* NaNd(SO4)2 in P-1: r2SCAN meta-GGA ion-clamped dielectric constant 2.70, vibrational part of the static dielectric constant 4.99, refractive index 1.64, optical birefringence 0.054, reflectance in the transparent region below the gap 0.059, α$_{el}$ 13.2 Å³ per formula unit
* Ca$_{2}$N$_{5}$TaW in #36: r2SCAN meta-GGA ion-clamped dielectric constant 6.96, vibrational part of the static dielectric constant 24.7, refractive index 2.64, optical birefringence 0.547, reflectance in the transparent region below the gap 0.203, α$_{el}$ 19.1 Å³ per formula unit
* AgCa$_{5}$O$_{6}$ in #12: HSE06 hybrid DFT ion-clamped dielectric constant 4.56, refractive index 2.13, optical birefringence 0.406, reflectance in the transparent region below the gap 0.131, α$_{el}$ 21.2 Å³ per formula unit
* calcium gallate (CaGa$_{2}$O$_{4}$) in #40: HSE06 hybrid DFT ion-clamped dielectric constant 3.04, refractive index 1.74, optical birefringence 0.042, reflectance in the transparent region below the gap 0.073, α$_{el}$ 9.24 Å³ per formula unit; vs lab value: CaGa2O4 (phase not stated): refractive index 1.778 (at 589 nm, greatest principal value)
* Ba$_{2}$CuO$_{4}$Zn in #123: r2SCAN and HSE06 ion-clamped dielectric constant 3.93, vibrational part of the static dielectric constant 7.10, refractive index 1.98, optical birefringence 0.026, reflectance in the transparent region below the gap 0.109, α$_{el}$ 16.5 Å³ per formula unit
* AlBiSe$_{3}$ in #40: HSE06 hybrid DFT ion-clamped dielectric constant 7.46, refractive index 2.73, optical birefringence 0.506, reflectance in the transparent region below the gap 0.215, α$_{el}$ 23.8 Å³ per formula unit
* N$_{3}$WY in #40: r2SCAN meta-GGA ion-clamped dielectric constant 6.74, vibrational part of the static dielectric constant 13.7, refractive index 2.60, optical birefringence 0.188, reflectance in the transparent region below the gap 0.197, α$_{el}$ 11.6 Å³ per formula unit
* C$_{2}$H$_{3}$MnN$_{9}$O in #14: HSE06 hybrid DFT ion-clamped dielectric constant 3.00, refractive index 1.73, optical birefringence 0.285, reflectance in the transparent region below the gap 0.072, α$_{el}$ 14.9 Å³ per formula unit
* Dy2OS2 in Pnma: HSE06 hybrid DFT ion-clamped dielectric constant 5.36, refractive index 2.31, optical birefringence 0.140, reflectance in the transparent region below the gap 0.157, α$_{el}$ 14.0 Å³ per formula unit
* Ga$_{2}$O$_{7}$Si$_{2}$ in #15: HSE06 hybrid DFT ion-clamped dielectric constant 2.89, wavenumber of the lowest optical phonon at the Γ point 125 cm⁻¹, frequency of the highest optical mode at the Γ point (LO–TO splitting included) 1167 cm⁻¹
* cubic zirconium vanadate in #205: r2SCAN meta-GGA ion-clamped dielectric constant 3.86, vibrational part of the static dielectric constant 13.0, refractive index 1.97, optical birefringence 0.000, reflectance in the transparent region below the gap 0.106, α$_{el}$ 20.6 Å³ per formula unit
* Ba3TiS5 in I4/mcm: HSE06 hybrid DFT ion-clamped dielectric constant 5.24, refractive index 2.29, optical birefringence 0.058, reflectance in the transparent region below the gap 0.154, α$_{el}$ 34.4 Å³ per formula unit
* C$_{12}$H$_{12}$GdNaO$_{12}$ in #20: r2SCAN+rVV10 and HSE06 (remark: has imaginary modes) ion-clamped dielectric constant 2.53, refractive index 1.59, optical birefringence 0.182, reflectance in the transparent region below the gap 0.052, α$_{el}$ 31.1 Å³ per formula unit, frequency of the highest polar LO mode 3723 cm⁻¹
* K$_{2}$Mn$_{2}$O$_{15}$Si$_{4}$Zn$_{4}$ in #44: r2SCAN+U and HSE06 ion-clamped dielectric constant 2.71, vibrational part of the static dielectric constant 4.08, refractive index 1.65, optical birefringence 0.015, reflectance in the transparent region below the gap 0.060, α$_{el}$ 32.1 Å³ per formula unit
* PPbRbS$_{4}$ in #19: HSE06 hybrid DFT ion-clamped dielectric constant 4.75, refractive index 2.18, optical birefringence 0.315, reflectance in the transparent region below the gap 0.137, α$_{el}$ 24.6 Å³ per formula unit
* GaIn$_{3}$N$_{4}$ in #8: r2SCAN meta-GGA ion-clamped dielectric constant 8.22, vibrational part of the static dielectric constant 5.24, refractive index 2.87, optical birefringence 0.048, reflectance in the transparent region below the gap 0.233, α$_{el}$ 19.5 Å³ per formula unit